Calculated properties

r²SCAN+rVV10 with HSE06 band edges run on orthorhombic Sr2Sn(001)/cubic GaP(100) heterojunction finished: valence offset (film less substrate) = 1.02 eV, conduction offset (film less substrate) = -0.67 eV
DFT-HSE06 run on BaInMoF6 in P-3, no. 147 finished: electronic permittivity = 2.87, refractive index = 1.69, birefringence = 0.053, reflectance below the gap = 0.066, electronic polarisability = 14.6 Å³ per formula unit
r²SCAN+rVV10 shifted to the HSE06 gap run on Tl2ReI4Cl2 in C2/m, no. 12 finished: calculated onset above band gap = 0.32 eV, onset of direct absorption at 10 per μm = 2.61 eV, direct absorption at 589 nm = 0.21 per μm, efficiency of an ideal solar cell 0.5 μm thick by direct absorption = 15.9 %
r²SCAN+rVV10 with HSE06 band edges run on Mg2Cd3Se5 in I-4m2, Co on Mg's site, in the growth that favours it most finished: formation energy with Fermi level in mid gap = 0.18 eV
DFT-r2SCAN run on Zr6IrN4 in Cmcm, no. 63 finished: states at the Fermi level per eV per atom of its element (Zr 4d) = 0.48, states at the Fermi level per eV per atom of its element (Ir 5d) = 0.46, states at the Fermi level per eV per atom of its element (N 2p) = 0.093
DFT-r2SCAN run on ordered Hf0.5Ti0.5RhSb in Pm, no. 6 finished: electron density of states mass = 0.82 m_e, effective density of conduction states at 300 K = 1.9e+19 per cm³, distance to the next conduction band = 0.07 eV, hole mass = 0.72 m_e, hole density of states mass = 2.3 m_e, effective density of valence states at 300 K = 8.7e+19 per cm³
DFT-r2SCAN run on chalcopyrite MgSiAs2 in I-42d, no. 122 finished: formation energy = -0.4 eV/atom
rVV10 run on Cd2Al2S2Se3 in P-3m1, no. 164 finished: electron effective mass = 0.12 m_e
DFT-r2SCAN run on Ag2Au9Sn in P4/mmm, no. 123 finished: interband ε2 (0.5 eV) = 118, interband ε2 (0.75 eV) = 46, interband ε2 (1 eV) = 23, interband ε2 (1.25 eV) = 13, interband ε2 (1.5 eV) = 10, interband ε2 (2 eV) = 8.0
DFT-r2SCAN run on Y6MnSn2 in P-62m, no. 189 finished: magnetic moment = 0.0 μB/atom
DD-RSH-CAM run on spinel Y2MgS4 in Fd-3m, no. 227, Y interstitial (remark: further charges may be stable) finished: transition level above valence band (+3/+2) = 2.63 eV, transition level below conduction band (+3/+2) = 0.82 eV, transition level above valence band (+2/+1) = 2.99 eV, transition level below conduction band (+2/+1) = 0.46 eV
DFT-r2SCAN run on CuMnRhSe4 in Imma finished: electrons per atom (filled shells, Cu 3d) = 9.7, band centre from the Fermi level (filled shells, Cu 3d) = -2.48 eV, electrons per atom (filled shells, Mn 3d) = 5.3, band centre from the Fermi level (filled shells, Mn 3d) = -3.55 eV, electrons per atom (filled shells, Rh 4d) = 8.0, band centre from the Fermi level (filled shells, Rh 4d) = -2.67 eV
DFT-r2SCAN run on La4MnOSe6 in P6_3mc, no. 186 finished: shear modulus = 29.0 GPa, Young's modulus = 76.1 GPa, Poisson ratio = 0.31, density = 6.16 g/cm³, hydrostatic bulk modulus = 67.4 GPa, universal anisotropy index = 0.08
r²SCAN with HSE06 band edges run on SrTeO4 in Pbcn, no. 60, Cl substituting for O, crystallographic site 8d, x/a = 0.21, y/b = 0.33, z/c = 0.13 (remark: further charges may be stable) finished: zero phonon line (hole capture at charge -1) = 2.73 eV, relaxation energy (hole capture at charge -1) = 1.22 eV, mean phonon energy (hole capture at charge -1) = 45 meV, lower bound on the Huang Rhys factor (hole capture at charge -1) = 27.1, classical barrier to nonradiative capture (hole capture at charge -1) = 0.47 eV, emission peak if radiative (hole capture at charge -1) = 1.51 eV
r²SCAN+rVV10 run on Hf2FeSi in Cmcm, no. 63 finished: density of states within about 0.2 eV of the Fermi level = 0.451 states/eV per atom, spin polarisation near the Fermi level = 6.44 %, largest spin moment on one atom = 1.413 μB
DFT-r2SCAN run on Sc3AlC3 in Pmma, no. 51 (remark: metallic, and in good metals electrons carry most of the heat) finished: bulk over shear modulus = 1.56, longitudinal sound speed = 7.70 km/s, transverse sound speed = 4.53 km/s, mean sound speed = 5.02 km/s, Debye temperature = 611 K, minimum lattice thermal conductivity = 1.6 W/(m K)
HISS run on TiNi5P in P4/mmm, no. 123 finished: calculated band gap = 0.0 eV
r²SCAN+U run on InAlVF6 in P312, no. 149, (11-20)-oriented surface, outermost layer F, subsurface F finished: empty surface states below conduction bottom = 0.24 eV, tensile surface stress averaged over directions = 0.2 N/m
DFT-r2SCAN run on HfCo2Ag in P4/mmm, no. 123, fixed HfCo2Cu cell finished: lowest optical phonon at the zone centre (negative if imaginary) = 134.9 cm⁻¹
r²SCAN+U run on TlAgNpBr6 in P-31c, no. 163 finished: energy above hull = 15 meV/atom, density = 5.17 g/cm³
DFT-r2SCAN run on MgAl2S4 in Pnma, no. 62, (010)-oriented surface, outermost layer a half layer of AlS2, subsurface MgAlS2 finished: filled surface states above valence top = 0.74 eV, tensile surface stress averaged over directions = 0.3 N/m
r²SCAN with spin–orbit coupling run on VMnPd2 in P4/mmm finished: magnetic anisotropy constant = -0.56 MJ/m³, magnetic anisotropy energy = -0.10 meV per magnetic atom, spin magnetisation = 0.34 T
HSE06 with spin–orbit coupling run on In2GeS4 in Pnma, no. 62, positive charge carriers (holes) finished: highest power factor over relaxation time (with a coefficient of at least 100 microvolt per K, 300 K) = 6.0 ×10¹⁰ W/(m K² s)
r²SCAN+rVV10 run on Bi2Ge2Se5 in P-3m1, no. 164 finished: field gradient Vzz (Bi) = -0.158 ×10²¹ V/m², field gradient's asymmetry (Bi) = 0.00, quadrupole coupling size (Bi) = 1.61 MHz, highest NQR line (Bi) = 0.269 MHz, field gradient Vzz (Ge) = 0.165 ×10²¹ V/m², field gradient's asymmetry (Ge) = 0.00